Computed values

formula & space group & method & result \\
\hline
AlO$_{4}$Ta & I4$_{1}$/a, #88 & DFT-r2SCAN & maximum phonon frequency 899 cm⁻¹; highest long-wavelength LO phonon frequency ω$_{LO}$ 892 cm⁻¹; phonon band centre 447 cm⁻¹; first-moment Debye temperature 858 K; max. phononic bandgap width 0 cm⁻¹; ZPVE 83.2 meV atom⁻¹ \\
Ag3BrF5 & C2/m & DFT-HSE06 & computed minimum direct energy gap 1.02 eV \\